- tetragonal KTlCeBr6 (space group P42nm): r2SCAN+rVV10 unit cell volume 721.4 Å³, number of formula units Z 2
- hexagonal Zr4SbC2As (space group P-6m2): SG4 volume of the conventional unit cell 133.5 Å³, number of atoms in the cell 8
- rhombohedral Ni3Pt (space group R-3m): PET-OMat-S (machine-learned potential) unit-cell volume (hexagonal axes) 147.6 Å³, number of atoms in the cell 12
- CaAu4P2 (space group R-3m): GGA-PBEsol volume of the conventional unit cell (hexagonal axes) 384.3 Å³, number of atoms in the cell 21
- cubic Li2NiGe (space group F-43m): r²SCAN cell volume V (16 atoms) 193.0 Å³
- tetragonal LaRhSi3 (space group I4mm): r2SCAN+rVV10+SOC cell volume V 178.6 Å³, number of atoms in the cell 10
- orthorhombic Ni6B2P (space group Immm): r²SCAN unit cell volume 334.4 Å³, number of formula units Z 4
- tetragonal Cs2KIF8 (space group I-4m2): r²SCAN cell volume V (Z = 2) 481.9 Å³, volume per atom 20.08 Å³